Calculated properties

* KRbTlI3 (space group C2/c): optB86b-vdW (remark: doubtful) average electron effective mass 0.45 m₀
* monoclinic Mg₃(BO₃)(OH)₂F (space group Pm): r²SCAN average electron effective mass 0.80 m₀
* Au2ZnSiS4 (space group I-4): mTASK average electron effective mass 0.21 m₀
* tetragonal ordered Mg₀.₅Zn₀.₅O (space group I4̄2d), +0.75% (001) biaxial strain: GGA-PBEsol average electron effective mass 0.27 m₀
* monoclinic AgPdO₂ (space group P2/m): r²SCAN average electron effective mass 0.68 m₀
* MoTe2 (space group P-6m2): r2SCAN+rVV10 average electron effective mass 0.70 m₀
* monoclinic Al₂Te₅ (space group C2/m): r2SCAN+rVV10 average electron effective mass 0.45 m₀
* HgZn3Se4 (space group P-4m2): SCAN+rVV10 average electron effective mass 0.08 m₀
* C11H10AuCl4N (space group P-1): r2SCAN+rVV10 average electron effective mass 0.96 m₀
* monoclinic SrNb₂O₆ (space group C2/m): r²SCAN average electron effective mass 1.15 m₀
* monoclinic BiPtO₃ (space group P2₁/m): r²SCAN average electron effective mass 1.50 m₀
* rhombohedral Ba₂AuO₂I (space group R3̄m): LAK average electron effective mass 0.61 m₀
* C6H6N4O2 (space group P-1), +2% biaxial strain in the (100) plane: rVV10 (remark: doubtful) average electron effective mass 2.40 m₀
* Cd4SSe2Te (space group P-4m2): r²SCAN average electron effective mass 0.10 m₀
* orthorhombic LiAgGeO₃ (space group P2₁2₁2₁): optPBE-vdW average electron effective mass 0.46 m₀
* rhombohedral ordered Cs₀.₅Rb₀.₃₇₅Na₀.₁₂₅H (space group R3̄m): r2SCAN+rVV10 average electron effective mass 0.49 m₀
* rhombohedral InAl₄N₂P₃ (space group R3m): r²SCAN (remark: doubtful: the gap is so narrow that the bands may be inverted) average electron effective mass 0.14 m₀
* hexagonal MgHCl (space group P6₃/mmc), +0.75% (112̄0) biaxial strain: GGA-PBEsol average electron effective mass 0.41 m₀
* monoclinic C₅H₂F₂N₂O₃ (space group P2₁/c): r2SCAN+rVV10 average electron effective mass 3.60 m₀
* hexagonal LaHSe (space group P6₃/mmc): r²SCAN average electron effective mass 0.44 m₀
* BaSr3Sn4O12 (space group Pm): r²SCAN average electron effective mass 0.33 m₀
* NaAlBr4 (space group Pnma): r2SCAN+rVV10 average electron effective mass 0.37 m₀
* cubic AgYPo₂ (space group Fd3̄m): r²SCAN average electron effective mass 0.19 m₀
* cubic Ba₃PCl₃ (space group Pm3̄m): PBEsol+D3(BJ)+SOC average electron effective mass 0.39 m₀
* tetragonal Ba₂YCu₃O₆ (space group P4/mmm): r²SCAN average electron effective mass 0.98 m₀
* trigonal In₂Ga₃AlN₆ (space group P3m1): GGA-PBEsol average electron effective mass 0.12 m₀
* orthorhombic SrBi₂S₄ (space group Cmcm): LDA average electron effective mass 0.21 m₀
* C30H40S2 (space group P-1): r2SCAN+rVV10 average electron effective mass 2.00 m₀
* tetragonal Ra₂Sr₂Sb₂O (space group I4/mmm): r2SCAN+rVV10 average electron effective mass 0.25 m₀
* wurtzite MgSe, -0.75% axial strain in the [112̄0] direction: WC average electron effective mass 0.18 m₀
* trigonal RbRhIO₆ (space group P312): r²SCAN average electron effective mass 6.10 m₀
* Pr2GeBr2 (space group P-3m1): r2SCAN+rVV10 average electron effective mass 0.29 m₀